According to MACE-MPA-0 (machine-learned potential), Hf3NbO8 (Pm-3m, no. 221) has a unit cell volume (Z = 1) of 129.9 Å³.
At the r2SCAN+D3(BJ) level, C2H4N4 (P21/c) shows a unit cell volume (Z = 4) of 406.3 Å³.
At the r2SCAN level, NaAuClBr (R3m, no. 160) shows a unit cell volume (hexagonal axes, 12 atoms) of 345.8 Å³.
According to PBEsol+D3(BJ), PbGeO4 (Pnc2, no. 30) has a unit cell volume of 134.9 Å³ and a number of atoms in the cell of 12.
According to PBEsol, AlBNAs (P3m1, no. 156) has a unit cell volume (Z = 3) of 150.4 Å³.
At the r2SCAN+rVV10 level, schafarzikite-type ZnSb2O4 shows a unit cell volume (Z = 4) of 426.2 Å³.
According to HISS, Nb3WB4 (Cm, no. 8) has a unit cell volume of 174.0 Å³ and a number of formula units Z of 2.
According to PET-OMAD-S (machine-learned potential), GeSi2N4 (Pm) has a unit cell volume of 155.1 Å³ and a number of formula units Z of 2.
According to r2SCAN, ZnO (F-43m) has a unit cell volume of 94.40 Å³ and a number of formula units Z of 4.
According to r2SCAN, MgCu2Zn4 (I4/mmm, no. 139) has a unit cell volume (14 atoms) of 198.7 Å³.
According to r2SCAN, TbFeAl4 (Pmma) has a unit cell volume (Z = 2) of 205.6 Å³ and a volume per atom of 17.13 Å³.
At the PBE0 level, Cs2CdGe3S8 (P2_12_12_1, no. 19) shows a unit cell volume (Z = 4) of 1757 Å³ and a volume per atom of 31.38 Å³.
According to r2SCAN, Mn3GeC (I4/mcm, no. 140) (remark: doubtful) has a unit cell volume (Z = 4) of 235.3 Å³ and a volume per atom of 11.76 Å³.
At the PBEsol level, Pt2PdGa (P4/mmm, no. 123) shows a unit cell volume of 58.31 Å³ and a number of formula units Z of 1.
At the PBE level, fcc Cu shows a unit cell volume (4 atoms) of 47.94 Å³.
According to r2SCAN, TaVC2 (R-3m, no. 166) has a unit cell volume (hexagonal axes, Z = 3) of 121.6 Å³.